Calculated properties

[r2SCAN] Sc2AuZn [P4/mmm]: volume of the conventional unit cell = 75.40 Å³, number of atoms in the cell = 4
[PET-OMat-S (machine-learned potential)] W2Cu5Pt7Ni2 [I-42m]: unit cell volume (Z = 2) = 447.5 Å³
[r²SCAN+U] CaInPuCl6 [P-31c]: unit cell volume (Z = 2) = 594.9 Å³
[r2SCAN] Nb2PdIn [Pmma]: volume of the unit cell (Z = 2) = 142.2 Å³, volume per atom = 17.77 Å³
[MACE-MPA-0 (machine-learned potential)] InAsSTe2 [Imm2]: unit-cell volume (Z = 4) = 571.2 Å³
[PET-MAD-S 1.6 (machine-learned potential)] Ta2NbGe6 [C222]: cell volume V (18 atoms) = 288.0 Å³
[r²SCAN+U] TlCa2PuCl8 [P2/m]: unit cell volume (12 atoms) = 370.0 Å³, volume per atom = 30.83 Å³
[PBEsol+D3] NaAuTeSe2 [C2/c] (remark: doubtful: it relaxed to a cell whose proportions differ from the given one's by over 8%): unit cell volume = 492.0 Å³, number of formula units Z = 4
[r2SCAN] In2Te3 [Imm2]: volume of the unit cell (10 atoms) = 373.5 Å³
[PBE] ferrite (Fe): volume of the unit cell = 22.92 Å³, number of atoms in the cell = 2
[PET-OMat-S (machine-learned potential)] Ga3As2Sb [P31m]: cell volume V (Z = 2) = 310.2 Å³, volume per atom = 25.85 Å³
[r²SCAN+U] BaCoNpO6 [P312]: volume of the conventional unit cell (9 atoms) = 137.0 Å³